Computed values

Within r2SCAN+rVV10, CdMgTe2 (P-4m2) is found to have a m* of holes parallel to the (001) plane of 0.75 m₀ and a c-axis hole mass mh,c of 0.80 m₀.

tungsten difluoride dioxide (Cmcm) was studied in hybrid DFT (HSE06), where its calculated smallest direct gap equals 5.53 eV, its calculated band gap with SOC equals 4.02 eV and its calculated Eg^dir (with SOC) equals 5.27 eV.

MoNb5 (Cmmm) was studied in PET-OMat-S (machine-learned potential), where its G_Hill equals 18.97 GPa, its modulus of elasticity (Hill average) equals 55.00 GPa, its Hill-averaged Poisson ratio equals 0.450, its vL (polycrystal) equals 4.872 km/s, its polycrystalline shear wave velocity equals 1.476 km/s and its elastic Debye temperature θD equals 191.7 K.

Within DFT (r2SCAN), Ag2Sb3S6 (C2/m) is found to have a mean atomic volume of 22.5 Å^3/atom.

Within DFT (r2SCAN), NiPrSi2 (Cmcm) is found to have an absorption cross section per unit volume of a small sphere in water from 400 to 700 nm of 15 μm²/μm³ and an absorption cross section per unit volume of a small sphere in water from 700 to 1350 nm of 6.8 μm²/μm³.

Within DFT (r2SCAN), Ga2Si2Ti5 (Cmce) is found to have a net spin moment of 0.00 Bohr magnetons per atom.

Within DFT (PBEsol), AuIr2Zr (P4/mmm) is found to have a bulk modulus K of 256 GPa.

Within DFT (r2SCAN), AgHf2Zn6 (P6/mmm) is found to have a width of the hyperbolic frequency range of 0.00 eV and a mean interband ε″ (800–2500 nm) of 33.

Within DFT (r2SCAN), Ag2MgS4Si (I-4) (T/K = 300) is found to have a cubic-to-harmonic force ratio in percent at classical thermal displacements of 21, a four-phonon percentage of the total scattering rate of heat-carrying phonons of 34 and a percentage of lattice thermal conductivity from wave-like tunnelling of 24.

Within HSE12s, a (111) surface slab of GaRh3 (about 13 Å thick, with indium in place of the outermost gallium) is found to have an E_vac − EF of 4.75 eV.

K2NbO6Pa (P4mm) was studied in DFT (r2SCAN), where its energy separation between the two highest valence bands equals 0.21 eV.

Within DFT (r2SCAN), BaO8P2Zn2 (P21/c) (T/K = 300) is found to have an isochoric heat capacity Cv of 1.93 MJ/(m³ K).